Computed values

Crystal  Space group  Method  Remark  Result
ZrTi2Co3  P4/mmm  r²SCAN  -  total magnetic moment per formula unit 2.83 μB
KAg3S2  P-3m1  r²SCAN  -  magnetic moment per formula unit 0.00 μB
Eu4Rh7Pb6  Im-3m  PBE+U  another spin order may be lower  magnetic moment 28.29 μB/formula unit
Cu4HfO4  P4122  r²SCAN  -  total spin moment 0.00 μB per formula unit
Nb5Au2Zn  Pmm2  r²SCAN  -  magnetic moment 0.00 μB per formula unit
Na2TcF6  P-3m1  r²SCAN  -  total magnetic moment per formula unit 0.00 μB
Mg2AlO2(BO3)  Pbam  r²SCAN  -  magnetic moment 0.00 μB/formula unit
IO3  R-3  r²SCAN  -  total magnetic moment 0.00 μB/formula unit